Computed values

| crystal | space group | case | theory | remark | result | lab value |
|---|---|---|---|---|---|---|
| rhombohedral Ni3Al3Si | R-3m | - | PBEsol+DMFT | - | electronic heat capacity coefficient γ 5.516 mJ/(mol K²) | - |
| monoclinic Zn2Sn2Sb3P | C2 | - | r2SCAN+rVV10 | - | isochoric heat capacity (50 K) 76.0 J/(mol K); isochoric heat capacity (100 K) 136.0 J/(mol K); isochoric heat capacity (200 K) 177.6 J/(mol K); isochoric heat capacity (298 K) 188.8 J/(mol K); isochoric heat capacity (600 K) 196.8 J/(mol K); isochoric heat capacity (1000 K) 198.4 J/(mol K) | - |
| orthorhombic KLa4Te5 | Immm | - | r2SCAN+rVV10 | - | energy above hull 16 meV/atom; cohesive energy 4.82 eV/atom; states at Fermi level 0.45 per eV per atom; unenhanced Sommerfeld coefficient 10.7 mJ/(mol K²); density 5.88 g/cm³; formation energy with spin-orbit coupling -1.781 eV/atom | - |
| rhombohedral Hf3TiTe8 | R-3m | - | PBEsol+DMFT | - | electronic heat capacity coefficient γ 9.02 mJ/(mol K²) | - |
| Ti6CuTe2 | - | (10-10)-oriented film, ca. 12 Å thick, in the ordered crystal's own setting | PBEsol+DMFT | - | electronic heat capacity coefficient γ 62.334 mJ/(mol K²) | - |
| triclinic Zr6Pd5Pt | P-1 | - | r²SCAN | - | energy above hull 77 meV/atom; cohesive energy 5.72 eV/atom; states at Fermi level 0.75 per eV per atom; unenhanced Sommerfeld coefficient 21.4 mJ/(mol K²); density 9.47 g/cm³; formation energy with spin-orbit coupling -0.688 eV/atom | - |
| tetragonal Y2CoZnC | P4/mmm | - | r²SCAN | - | energy above hull 3 meV/atom; cohesive energy 4.79 eV/atom; states at Fermi level 0.51 per eV per atom; unenhanced Sommerfeld coefficient 5.95 mJ/(mol K²); density 5.78 g/cm³ | - |
| La5Cu | P4/mmm | - | r²SCAN | - | energy above hull 10 meV/atom; cohesive energy 3.97 eV/atom; states at Fermi level 1.25 per eV per atom; unenhanced Sommerfeld coefficient 17.70 mJ/(mol K²); density 6.27 g/cm³ | - |
| ZrTaAg | P4/nmm | - | r²SCAN | - | energy above hull 39 meV/atom; cohesive energy 5.55 eV/atom; states at Fermi level 0.86 per eV per atom; unenhanced Sommerfeld coefficient 6.06 mJ/(mol K²); density 10.96 g/cm³; formation energy with spin-orbit coupling -0.046 eV/atom | - |
| trigonal NiCu5 (10-10) surface | P-3m1 | film 6.5 angstroms in thickness | PBEsol+DMFT | - | electronic heat capacity coefficient γ 13.782 mJ/(mol K²) | - |
| cubic CsW2O6 | Fd-3m | - | r²SCAN | - | energy above hull 28 meV/atom; cohesive energy 6.09 eV/atom; states at Fermi level 0.49 per eV per atom; unenhanced Sommerfeld coefficient 10.53 mJ/(mol K²); density 7.19 g/cm³; formation energy with spin-orbit coupling -2.339 eV/atom | - |
| rhombohedral Rb2U3NpO12 | R-3m | - | r²SCAN | - | energy above hull 60 meV/atom; cohesive energy 6.28 eV/atom; states at Fermi level 0.62 per eV per atom; unenhanced Sommerfeld coefficient 26.5 mJ/(mol K²); density 6.33 g/cm³; formation energy with spin-orbit coupling -3.200 eV/atom | - |
| orthorhombic HfVW2 | Cmmm | - | PBEsol+DMFT | - | electronic heat capacity coefficient γ 10.664 mJ/(mol K²) | - |
| tetragonal Mo3Pt12Al | P4/mmm | - | PBEsol+DMFT | - | electronic heat capacity coefficient γ 82.22 mJ/(mol K²) | - |
| tetragonal Ni6AlAs | P4/mmm | - | r²SCAN | - | energy above hull 28 meV/atom; cohesive energy 4.59 eV/atom; states at Fermi level 0.58 per eV per atom; unenhanced Sommerfeld coefficient 10.88 mJ/(mol K²); density 8.55 g/cm³ | - |
| K6PbSe4 | P63mc | - | r2SCAN+rVV10, harmonic | - | ratio of the lowest phonon gap's upper edge to its lower (1 if there is no gap) by r2SCAN 1; zero-point energy by r2SCAN 17.9 meV per atom; vibrational entropy at 298 K by r2SCAN 524 J/(mol K) | - |
| LiDySn | P63mc | - | r²SCAN | 4f levels left out | energy above hull 0.0 meV/atom; states at Fermi level 0.18 per eV per atom; unenhanced Sommerfeld coefficient 1.26 mJ/(mol K²); density 6.93 g/cm³; formation energy with spin-orbit coupling -0.754 eV/atom | - |
| CoCrO4 | I41md | - | r2SCAN+U | - | energy above hull 109 meV/atom; states at Fermi level 0.22 per eV per atom; unenhanced Sommerfeld coefficient 3.06 mJ/(mol K²); density 5.37 g/cm³ | CoCrO4 (phase not stated): density = 4 g/cm³ (298 K) |
| IrRh2Co4Ni | I4/mmm | - | PBEsol+DMFT | - | electronic heat capacity coefficient γ 105.84 mJ/(mol K²) | - |
| monoclinic Pd5TeSe12 | C2/m | - | r2SCAN+rVV10 | - | energy above hull 31 meV/atom; cohesive energy 3.42 eV/atom; states at Fermi level 0.16 per eV per atom; unenhanced Sommerfeld coefficient 6.7 mJ/(mol K²); density 6.84 g/cm³; formation energy with spin-orbit coupling -0.238 eV/atom | - |
| triclinic AgPu2F8 | P-1 | - | r2SCAN+U | - | energy above hull 13 meV/atom; states at Fermi level 0.88 per eV per atom; unenhanced Sommerfeld coefficient 22.8 mJ/(mol K²); density 8.59 g/cm³; states at Fermi level with spin-orbit coupling 0.91 per eV per atom | - |
| cubic Nd3FeSn | Pm-3m | - | PBEsol+DMFT | - | electronic heat capacity coefficient γ 9.950 mJ/(mol K²) | - |
| monoclinic Mg2NbO3 | C2/m | - | PBEsol+DMFT | - | electronic heat capacity coefficient γ 15.780 mJ/(mol K²) | - |
| tetragonal IrRh2Al3 | P4/mmm | - | PBEsol+DMFT | - | electronic heat capacity coefficient γ 3.282 mJ/(mol K²) | - |